Calculated properties

Calculations on MnCo2In2 in Immm with r2SCAN meta-GGA yield a unit cell volume (10 atoms) of 158.9 Å³.
With r2SCAN meta-GGA, we obtain for Pt2CuIn in P4/mmm a cell volume V (4 atoms) of 61.64 Å³.
With r2SCAN meta-GGA, we obtain for Ta5NbS8 in Pm a volume of the conventional unit cell of 269.8 Å³, a number of formula units Z of 1 and a volume per atom of 19.27 Å³.
Calculations on CdCl2-type CoCl2 in R-3m with r2SCAN+rVV10 yield a unit-cell volume (hexagonal axes, 9 atoms) of 184.7 Å³.